Ba2N2Se (C2/c) by r²SCAN+rVV10 → total magnetic moment per atom 0.00 μ_B/atom
Li2Fe3N3 (Cm) by DFT-r2SCAN → total magnetic moment per atom 0.00 μ_B/atom
VRhPt14 (P4/mmm) by DFT-r2SCAN → total magnetic moment per atom 0.10 μ_B/atom
K3AgU3S8 (R-3m) by r²SCAN+rVV10 → total magnetic moment per atom 0.40 μ_B/atom
Sr2CuPdO4 (P4/mmm) by r²SCAN+U → total magnetic moment per atom 0.00 μ_B/atom
Mg14HgCdO16 (P4/mmm) by DFT-HSE06 → total magnetic moment per atom 0.00 μ_B/atom
Sc5Co4Ni (P4/mmm), +0.8% uniaxial strain along [100] by DFT-HSE06 (remark: doubtful: the cells may be in different spin or electronic states, so their differences needn't come from the stated change) → total magnetic moment per atom 0.13 μ_B/atom
Cs3Cr2Br7 (I4/mmm) by r²SCAN+U+rVV10 → total magnetic moment per atom 0.67 μ_B/atom
Zr3MnO (Pm-3m), -3% uniaxial strain along [110] by DFT-HSE06 → total magnetic moment per atom 0.63 μ_B/atom
Mn2WCo3Pt3Ni3 (P-1) by DFT-r2SCAN → total magnetic moment per atom 1.16 μ_B/atom
HfAs2O7 (Cc) by DFT-r2SCAN → total magnetic moment per atom 0.00 μ_B/atom
LiTlTe2 (I-42d) by r²SCAN+rVV10 → total magnetic moment per atom 0.00 μ_B/atom
EuBiW2O9 (Pnma) by DFT (LDA) → total magnetic moment per atom 0.46 μ_B/atom
RuAg2S2F4 (C2/m) by rev-vdW-DF2 → total magnetic moment per atom 0.13 μ_B/atom
CoPd9Cu2 (P4/mmm) by DFT-r2SCAN → total magnetic moment per atom 0.36 μ_B/atom
ScHfCuGa (F-43m) by DFT-r2SCAN → total magnetic moment per atom 0.22 μ_B/atom